Calculated properties

r2SCAN gives filled skutterudite PrFe4As12 a plasma frequency ω_p of 1.30 eV, a Fermi velocity v_F (rms) of 1.89 ×10⁵ m/s, a figure of merit ρ_0λ of 65.7 ×10⁻¹⁶ Ω m² and a degree of spin polarization of the current of -55 %. r2SCAN gives Ba2PdAl7 (P-4m2) a plasma frequency ω_p of 3.74 eV, a Fermi velocity v_F (rms) of 5.07 ×10⁵ m/s, a figure of merit ρ_0λ of 19.7 ×10⁻¹⁶ Ω m², a plasma frequency along the direction where it is lowest of 2.96 eV, a maximum plasma energy ħω_p of 4.08 eV and a ρλ along the most favorable axis of 16.5 ×10⁻¹⁶ Ω m².